{"formula": "Y4Zr3O12", "sg": "P-1", "case": "substitutional hafnium impurity at the yttrium site (HfY), most favourable growth environment for this defect, position 2i, (x, y, z) = (0.39, 0.7, 0.87)", "xc": "r2SCAN with HSE06 band edges", "remark": "further charges may be stable", "formation energy at the VBM for charge state +1 [eV]": -4.31}
{"formula": "MgGeTeO6", "sg": "P-31c", "case": "oxygen vacancy (VO), in equilibrium with the host's decomposition products", "xc": "r2SCAN with HSE06 band edges", "remark": "further charges may be stable", "formation energy at the VBM for charge state +2 [eV]": -1.80, "formation energy at the VBM for charge state +1 [eV]": 0.04, "formation energy at the VBM for charge state 0 [eV]": 2.29}
{"formula": "Ba4RhSbO8", "sg": "Cmmm", "case": "barium vacancy (VBa), lattice site 4j, frac. coords. 0 0.14 0.5, grown under conditions where the defect forms most readily", "xc": "r2SCAN with HSE06 band edges", "remark": "further charges may be stable", "formation energy at the VBM for charge state -1 [eV]": 2.91, "formation energy at the VBM for charge state -2 [eV]": 4.23}
{"formula": "ordered W0.5Mo0.5Se2", "sg": "P-6m2", "case": "molybdenum on the tungsten site (MoW), in the growth regime where the defect forms most readily", "xc": "r2SCAN+rVV10 with HSE06 band edges", "formation energy at the VBM for charge state 0 [eV]": -0.05}
{"formula": "Ti2Rh2SbAs", "sg": "Pm", "case": "C on As's site, site 1a at 0.25 0 0.24, in the growth that favours it most", "xc": "r2SCAN with HSE06 band edges", "remark": "further charges may be stable", "formation energy at the VBM for charge state +1 [eV]": 4.57, "formation energy at the VBM for charge state 0 [eV]": 4.79, "formation energy at the VBM for charge state -1 [eV]": 5.00}
{"formula": "Ba(OH)Br", "sg": "Pnma", "case": "oxygen vacancy (VO), in the growth regime where the defect forms most readily", "xc": "r2SCAN with HSE06 band edges", "remark": "further charges may be stable", "formation energy at the VBM for charge state +2 [eV]": -2.89, "formation energy at the VBM for charge state +1 [eV]": -0.02, "formation energy at the VBM for charge state 0 [eV]": 1.47}
{"formula": "Mg2CdZnSe4", "sg": "I-42m", "case": "cadmium on the zinc site (CdZn), in the growth regime where the defect forms most readily", "xc": "r2SCAN+rVV10 with HSE06 band edges", "formation energy at the VBM for charge state +2 [eV]": 0.72, "formation energy at the VBM for charge state 0 [eV]": 0.02}
{"formula": "BiB2O4F", "sg": "P3_2", "case": "boron vacancy (VB), Wyckoff site 3a, (x, y, z) = (0.02, 0.4, 0.45), atomic chemical potentials minimizing the defect formation energy", "xc": "r2SCAN with HSE06 band edges", "remark": "further charges may be stable", "formation energy at the VBM for charge state +3 [eV]": 1.57, "formation energy at the VBM for charge state +2 [eV]": 1.60, "formation energy at the VBM for charge state +1 [eV]": 2.85, "formation energy at the VBM for charge state 0 [eV]": 4.89, "formation energy at the VBM for charge state -1 [eV]": 6.77, "formation energy at the VBM for charge state -2 [eV]": 8.85}
{"formula": "beta-ZnP2", "case": "hydrogen interstitial (H_i), in the growth regime where the defect forms most readily", "xc": "r2SCAN with HSE06 band edges", "formation energy at the VBM for charge state +1 [eV]": 1.03, "formation energy at the VBM for charge state 0 [eV]": 2.29, "formation energy at the VBM for charge state -1 [eV]": 2.79}
{"formula": "AgSnO(PO4)", "sg": "C2/c", "case": "O vacancy, site 8f at 0.18 0.42 0.9, in equilibrium with the phases into which the crystal would decompose", "xc": "r2SCAN with HSE06 band edges", "remark": "further charges may be stable", "formation energy at the VBM for charge state +2 [eV]": 0.12, "formation energy at the VBM for charge state +1 [eV]": 2.30, "formation energy at the VBM for charge state 0 [eV]": 3.75, "formation energy at the VBM for charge state -1 [eV]": 6.90, "formation energy at the VBM for charge state -2 [eV]": 9.97}
{"formula": "Li3SbO4", "sg": "P2/c", "case": "substitutional silicon impurity at the antimony site (SiSb), in the growth regime where the defect forms most readily", "xc": "r2SCAN with HSE06 band edges", "formation energy at the VBM for charge state 0 [eV]": 2.45, "formation energy at the VBM for charge state -1 [eV]": 4.15}
{"formula": "ν-SmBO3", "case": "oxygen vacancy (VO), most favourable growth environment for this defect, position 2i, (x, y, z) = (0.03, 0.03, 0.77)", "xc": "r2SCAN with HSE06 band edges", "remark": "further charges may be stable", "formation energy at the VBM for charge state +2 [eV]": -6.19, "formation energy at the VBM for charge state +1 [eV]": -1.65, "formation energy at the VBM for charge state 0 [eV]": 1.93, "formation energy at the VBM for charge state -1 [eV]": 7.64, "formation energy at the VBM for charge state -2 [eV]": 13.46}
{"formula": "geikielite (MgTiO3)", "case": "magnesium on the titanium site (MgTi), in the growth regime where the defect forms most readily", "xc": "r2SCAN with HSE06 band edges", "formation energy at the VBM for charge state +1 [eV]": 2.97, "formation energy at the VBM for charge state -1 [eV]": 4.66, "formation energy at the VBM for charge state -2 [eV]": 6.51}
{"formula": "Mg2CdO3", "sg": "P-3m1", "case": "interstitial oxygen (O_i), in the growth regime where the defect forms most readily", "xc": "r2SCAN with HSE06 band edges", "formation energy at the VBM for charge state 0 [eV]": 2.86, "formation energy at the VBM for charge state -1 [eV]": 7.18, "formation energy at the VBM for charge state -2 [eV]": 10.66}
{"formula": "Ag2CdSnSe2S2", "sg": "Fmm2", "case": "substitutional nitrogen impurity at the selenium site (NSe), in the growth regime where the defect forms most readily", "xc": "r2SCAN+rVV10 with HSE06 band edges", "formation energy at the VBM for charge state +1 [eV]": 4.23, "formation energy at the VBM for charge state 0 [eV]": 3.53, "formation energy at the VBM for charge state -1 [eV]": 4.14}
{"formula": "CsOH·2H2O", "sg": "Pca21", "case": "Cl on O's site, site 4a at 0.2 0.19 0.69, in the growth that favours it most", "xc": "r2SCAN with HSE06 band edges", "formation energy at the VBM for charge state +1 [eV]": -2.40, "formation energy at the VBM for charge state -1 [eV]": 6.76}
{"formula": "Ba3In2P4", "sg": "C2/c", "case": "indium vacancy (VIn), in the growth regime where the defect forms most readily", "xc": "r2SCAN+rVV10 with HSE06 band edges", "remark": "further charges may be stable", "formation energy at the VBM for charge state +3 [eV]": 0.85, "formation energy at the VBM for charge state +2 [eV]": 1.11, "formation energy at the VBM for charge state +1 [eV]": 1.34, "formation energy at the VBM for charge state 0 [eV]": 2.11, "formation energy at the VBM for charge state -1 [eV]": 2.84, "formation energy at the VBM for charge state -3 [eV]": 4.89}
{"formula": "ordered In0.5Al0.5N", "sg": "Pmc2_1", "case": "indium on the aluminum site (InAl), in equilibrium with the host's decomposition products", "xc": "r2SCAN with HSE06 band edges", "formation energy at the VBM for charge state 0 [eV]": 0.28}
{"formula": "beta-BaCu4S3", "case": "interstitial sulfur (S_i), in the growth regime where the defect forms most readily", "xc": "r2SCAN with HSE06 band edges", "remark": "further charges may be stable; The perfect crystal gains by a distortion that a defect or a carrier set off in another calculation, so it is probably unstable at 0 K, and these numbers are for the undistorted form", "formation energy at the VBM for charge state 0 [eV]": 1.60, "formation energy at the VBM for charge state -1 [eV]": 3.07, "formation energy at the VBM for charge state -2 [eV]": 3.99}
{"formula": "Mg2Ge3O8", "sg": "C2/m", "case": "Ge on Mg's site, in the growth that favours it most", "xc": "r2SCAN with HSE06 band edges", "remark": "further charges may be stable", "formation energy at the VBM for charge state +2 [eV]": -5.15, "formation energy at the VBM for charge state +1 [eV]": -1.40, "formation energy at the VBM for charge state 0 [eV]": 2.02}
{"formula": "AgCoO2", "sg": "P6_3/mmc", "case": "substitutional sulfur impurity at the oxygen site (SO), 4f (1/3, 2/3, z) with z = 0.16, growth limit where the defect's ΔHf is lowest", "xc": "r2SCAN with HSE06 band edges", "formation energy at the VBM for charge state 0 [eV]": 3.55}
{"formula": "K2Cd(SeO3)2", "sg": "R-3m", "case": "O vacancy, in the growth that favours it most", "xc": "r2SCAN with HSE06 band edges", "formation energy at the VBM for charge state +1 [eV]": -0.80, "formation energy at the VBM for charge state 0 [eV]": 1.44}
{"formula": "Ge2SeS", "sg": "P21/m", "case": "S on Se's site, in the growth that favours it most", "xc": "r2SCAN+rVV10 with HSE06 band edges", "remark": "Its formation energy is below zero at every Fermi level, so either the crystal takes up this defect in bulk, or a competing phase that would limit it isn't listed", "formation energy at the VBM for charge state 0 [eV]": -0.11, "formation energy at the VBM for charge state -2 [eV]": 3.09}
{"formula": "CaFe2O4-type MgAl2O4", "case": "interstitial oxygen (O_i), in the growth regime where the defect forms most readily", "xc": "r2SCAN with HSE06 band edges", "remark": "further charges may be stable", "formation energy at the VBM for charge state +2 [eV]": 2.83, "formation energy at the VBM for charge state +1 [eV]": 3.08, "formation energy at the VBM for charge state 0 [eV]": 3.53, "formation energy at the VBM for charge state -1 [eV]": 7.71, "formation energy at the VBM for charge state -2 [eV]": 11.78}
{"formula": "Hg2Cd2ZnTe5", "sg": "I-4m2", "case": "cadmium vacancy (VCd), in the growth regime where the defect forms most readily", "xc": "r2SCAN+rVV10 with HSE06 band edges", "remark": "further charges may be stable", "formation energy at the VBM for charge state +4 [eV]": 2.26, "formation energy at the VBM for charge state +3 [eV]": 1.87, "formation energy at the VBM for charge state +2 [eV]": 1.73, "formation energy at the VBM for charge state 0 [eV]": 1.49, "formation energy at the VBM for charge state -2 [eV]": 1.81}
{"formula": "Sr6Y2Ga4O15", "sg": "C2", "case": "Mg on Ga's site, site 4c at 0.19 0.07 0.76, in the growth that favours it most", "xc": "r2SCAN with HSE06 band edges", "formation energy at the VBM for charge state +1 [eV]": 1.03, "formation energy at the VBM for charge state 0 [eV]": 1.85, "formation energy at the VBM for charge state -1 [eV]": 2.90}
{"formula": "TlLuTe2", "sg": "R-3m", "case": "substitutional promethium impurity at the lutetium site (PmLu), in the growth regime where the defect forms most readily", "xc": "r2SCAN+rVV10 with HSE06 band edges", "formation energy at the VBM for charge state 0 [eV]": 0.09}
{"formula": "beta-MoSi2", "sg": "P6_222", "case": "substitutional indium impurity at the silicon site (InSi), in the growth regime where the defect forms most readily", "xc": "r2SCAN with HSE06 band edges", "formation energy at the VBM for charge state 0 [eV]": 1.52, "formation energy at the VBM for charge state -1 [eV]": 1.53}
{"formula": "BiInS3", "sg": "P2_1/m", "case": "substitutional erbium impurity at the bismuth site (ErBi), in the growth regime where the defect forms most readily", "xc": "r2SCAN+rVV10 with HSE06 band edges", "remark": "further charges may be stable", "formation energy at the VBM for charge state +2 [eV]": -0.11, "formation energy at the VBM for charge state 0 [eV]": 0.17}
{"formula": "Zn3BeTe4", "sg": "P-43m", "case": "zinc on the tellurium site (ZnTe), in the growth regime where the defect forms most readily", "xc": "r2SCAN+rVV10 with HSE06 band edges", "formation energy at the VBM for charge state +2 [eV]": 1.72, "formation energy at the VBM for charge state +1 [eV]": 2.29, "formation energy at the VBM for charge state 0 [eV]": 3.07, "formation energy at the VBM for charge state -1 [eV]": 4.42, "formation energy at the VBM for charge state -2 [eV]": 6.27, "formation energy at the VBM for charge state -3 [eV]": 9.17}
{"formula": "HgInAsSe", "sg": "R3m", "case": "substitutional tin impurity at the indium site (SnIn), in the growth regime where the defect forms most readily", "xc": "r2SCAN+rVV10 with HSE06 band edges", "remark": "Its formation energy is below zero at every Fermi level, so either the crystal takes up this defect in bulk, or a competing phase that would limit it isn't listed", "formation energy at the VBM for charge state +1 [eV]": -0.41, "formation energy at the VBM for charge state 0 [eV]": -0.21}
{"formula": "ScInSe2", "sg": "R3m", "case": "interstitial selenium (Se_i), in the growth regime where the defect forms most readily", "xc": "r2SCAN+rVV10 with HSE06 band edges", "remark": "further charges may be stable", "formation energy at the VBM for charge state 0 [eV]": 1.79, "formation energy at the VBM for charge state -1 [eV]": 1.79, "formation energy at the VBM for charge state -2 [eV]": 1.79}